HSE12s predicts that erbium on the magnesium site (Er_Mg) in ilmenite-type magnesium metagermanate [R-3, rhombohedral] (sublattice concentration 1/8) has a calculated E_LUMO − E_HOMO of 0.000 eV.

DFT-r2SCAN gives rhombohedral Ce1 O16 Th7 [R-3m, rhombohedral] a K0 of 198 GPa.

DFT-r2SCAN predicts that monoclinic Se2 Sn6 Te3 [C2/m, monoclinic] has a calculated Eg of 0.00 eV.

DFT-r2SCAN predicts that tetragonal ordered Mg0.5Zn2.5Hf2 [P4/mmm, tetragonal] has an elastic constant C11 of 133 GPa, an elastic constant C12 of 90.1 GPa, an elastic constant C13 of 92.2 GPa, an elastic constant C33 of 130 GPa, an elastic constant C44 of 68.8 GPa and an elastic constant C66 of 82.5 GPa.

r²SCAN+rVV10 gives C10H14B2CdCl4N2O4 [P-1] a B 2p orbital occupancy per atom of 1.3, a band center ε_2p − E_VBM of occupied B states of -5.05 eV, a C 2p orbital occupancy per atom of 2.8, a band center ε_2p − E_VBM of occupied C states of -4.99 eV, an O 2p orbital occupancy per atom of 4.9 and a band center ε_2p − E_VBM of occupied O states of -4.20 eV.

r²SCAN+rVV10 gives Y5Zn2Te2 [Cmce] an elastic constant C44 of 36.2 GPa, an elastic constant C55 of 39.2 GPa and an elastic constant C66 of 25.8 GPa.

r²SCAN+rVV10 with HSE06 band edges predicts that Ga on W's site in 2H-WSe2 [P63/mmc] (remark: further charges may be stable) has a zero-phonon line for electron capture in charge state 0 of 0.93 eV, a reorganisation energy λ for electron capture by a centre of charge 0 of 0.08 eV, a ⟨ħω⟩ (e⁻ capture, initial q = 0) of 19 meV, a lower bound on the Huang–Rhys factor S for electron capture in charge state 0 of 4.4, a classical barrier height Eb for radiationless electron capture at defect charge 0 of 2.17 eV and a luminescence peak if a centre of charge 0 captures an electron radiatively of 0.85 eV.

r²SCAN+rVV10 with HSE06 band edges predicts that a missing terbium atom (V_Tb) in orthorhombic Cs1 Se3 Tb1 Zn1 [Cmcm, orthorhombic] (optimal growth conditions for forming the defect) (remark: further charges may be stable) has a formation energy at the VBM for charge state +3 of 2.05 eV, a formation energy at the VBM for charge state +2 of 1.78 eV, a formation energy at the VBM for charge state +1 of 1.68 eV, a formation energy at the VBM for charge state 0 of 2.46 eV, a formation energy at the VBM for charge state -1 of 3.18 eV and a formation energy at the VBM for charge state -2 of 4.25 eV.